Simulation summary

crystal, space group, functional, result
NaNiPu₂S₄, Cmcm, r²SCAN, total DOS at the Fermi energy calculated with SOC 0.85 per eV per atom
Ba₄Ir₃Ag, Pm, r²SCAN, total DOS at the Fermi energy calculated with SOC 0.21 per eV per atom
CaSc₂Au₄Al, R3̄m, r²SCAN, total DOS at the Fermi energy calculated with SOC 0.33 per eV per atom
CuZnCr₄Te₈, F4̄3m, r2SCAN+rVV10, total DOS at the Fermi energy calculated with SOC 0.21 per eV per atom
Y₂₀Sn₁₂C, P2/m, r²SCAN, total DOS at the Fermi energy calculated with SOC 0.50 per eV per atom
Ag7SbSe6, R3, r²SCAN, total DOS at the Fermi energy calculated with SOC 0.07 per eV per atom
BaAu₂SnBi, I4̄m2, r2SCAN+rVV10, total DOS at the Fermi energy calculated with SOC 0.39 per eV per atom
CaAu4Al3, P4/mmm, r²SCAN, total DOS at the Fermi energy calculated with SOC 0.35 per eV per atom
Mn₂FeIr, I4̄m2, r²SCAN, total DOS at the Fermi energy calculated with SOC 0.43 per eV per atom; spin-orbit-corrected cohesive energy E_coh 4.61 eV atom⁻¹
Ba2Ga3Sn, Fmmm, r²SCAN, total DOS at the Fermi energy calculated with SOC 0.29 per eV per atom
Ba₂AlSn₂, C2/m, r²SCAN, total DOS at the Fermi energy calculated with SOC 0.46 per eV per atom
A15 Ta3Ge, Pm-3n, r²SCAN, total DOS at the Fermi energy calculated with SOC 1.23 per eV per atom
Sr₂Pd₄BiAs₃, P4̄m2, r²SCAN, total DOS at the Fermi energy calculated with SOC 0.47 per eV per atom
Re₆P₁₃, R3̄, r²SCAN, total DOS at the Fermi energy calculated with SOC 0.39 per eV per atom
InSn2S4, Cmmm, r²SCAN, total DOS at the Fermi energy calculated with SOC 0.26 per eV per atom
CrNiIr, P2₁/m, r²SCAN, total DOS at the Fermi energy calculated with SOC 0.69 per eV per atom; spin-orbit-corrected cohesive energy E_coh 4.91 eV atom⁻¹
Ca₅Au₃, P6₃/mcm, r²SCAN, total DOS at the Fermi energy calculated with SOC 0.62 per eV per atom
Cu₂Te, C2/m, r2SCAN+rVV10, total DOS at the Fermi energy calculated with SOC 0.23 per eV per atom
Sr₂MgPt₄Sb₃, P4̄m2, r²SCAN, total DOS at the Fermi energy calculated with SOC 0.41 per eV per atom
Fe₅Pt₆Ge, Immm, r²SCAN, total DOS at the Fermi energy calculated with SOC 0.55 per eV per atom
La₂Ir₃Sn₅, Cmc2₁, r²SCAN, total DOS at the Fermi energy calculated with SOC 0.51 per eV per atom
PdRh₃Te₈, C2/m, r2SCAN+rVV10, total DOS at the Fermi energy calculated with SOC 0.42 per eV per atom
Hf₂ZnGe₂, C2/m, r²SCAN, total DOS at the Fermi energy calculated with SOC 0.17 per eV per atom
Ba₃Ir₂Sn₄, C2/m, r²SCAN, total DOS at the Fermi energy calculated with SOC 0.53 per eV per atom